First-principles data

At the vdW-DF3-opt2 level, Sn2Ge3C in Cm shows a unit-cell volume of 265.3 Å³ and a number of formula units Z of 2.